When La4AuGe (Pnma) is calculated with DFT (r2SCAN), the magnetization is 0.073 T and the spin polarization at the Fermi level is 37 %. When orthorhombic La3Ca2Ge5 (C222_1) is calculated with DFT-PBEsol, the heat of formation is -0.8 eV per atom. When triclinic C13H10O4 (P-1) is calculated with r2SCAN+rVV10, the mean atoms-in-molecules (AIM) basin volume for C is 9.7 Å³, the mean atoms-in-molecules (AIM) basin volume for H is 5.8 Å³ and the mean atoms-in-molecules (AIM) basin volume for O is 16.4 Å³. When orthorhombic AlCa4 (Ibam) is calculated with DFT (r2SCAN), the net magnetization is 0.1 μB per atom. When NaNpCl5 (C2/c) is calculated with r2SCAN+U, the energy above the convex hull is 39 meV per atom and the density ρ is 3.32 g/cm^3. When orthorhombic PtI2Cl2 (Cmmm) is calculated with r2SCAN+rVV10, the incompressibility is 27 GPa. When In3Ga3As2Bi4 (Pmm2) is calculated with PET-OMAD-S (machine-learned potential), the heat of formation is 0.0 eV per atom. When tetragonal AlPdFe2C (P4/mmm) is calculated with hybrid DFT (HSE06) (remark: doubtful), the volume is 12 Å³ per atom. We ran DFT (r2SCAN) on cotunnite-type strontium hydride (Pnma) and found that its b-axis hole effective mass is 1.4 m_e, its c-axis hole effective mass is 4.1 m_e and its effective hole mass parallel to a is 6.2 m_e. When an Er dopant on a Tb site in monoclinic Tb3ONSe2 (C2/m) (Wyckoff position 4i (0.39, 0, 0.06), at the chemical potential limit that most favours the defect) is calculated with r2SCAN with HSE06 band edges, the ΔEf(q = +1) with the Fermi energy at the VBM is 0.11 eV and the ΔEf(q = 0) with the Fermi energy at the VBM is 0.12 eV. When trigonal Cu2Pd6Mg (P-3m1) is calculated with DFT (r2SCAN), the plasma frequency is 4.06 eV, the square root of the mean-square Fermi velocity is 3.19 ×10⁵ m/s, the interconnect figure of merit ρλ is 13.8 ×10⁻¹⁶ Ω m², the smallest principal plasma frequency is 3.66 eV, the ωp,max is 4.75 eV and the resistivity × MFP along the best axis is 11.2 ×10⁻¹⁶ Ω m². We ran r2SCAN+rVV10 shifted to the HSE06 gap on monoclinic C5H3ClCuN2O2 (Pc) and found that its principal refractive index at 589 nm (48° from a) is 1.79, its refractive index at 589 nm for light polarized along b is 1.82 and its refractive index n for 589 nm light polarised at 30° to the c axis is 1.95. We ran PET-OMAD-S (machine-learned potential) on an As dopant on a Te site (next to 2 Hg and 2 Zn) in orthorhombic Zn3HgTe4 (Pmm2) (1 in every 16 substituted) and found that its substitution energy is 0.8 eV. When unstrained TaB (Cmcm) is measured, the band gap is 0 eV (a metal, no gap). We ran hybrid DFT (HSE06) on TaB (Cmcm) (+0.8% biaxial strain in the (001) plane) and found that its calculated Eg is 0.0 eV. When monoclinic CoMnO5B (P2_1/c) is calculated with r2SCAN+U, the volume is 9 Å³ per atom. When tetragonal Na2KCsTe2 (P4mm) is calculated with DFT (r2SCAN), the electron band mass is 0.26 m_e.